Computed values

Q: What does r2SCAN+rVV10 give for In3BiS6 (P2_1/m)?
A: The unit cell volume (Z = 2) is 461.2 Å³.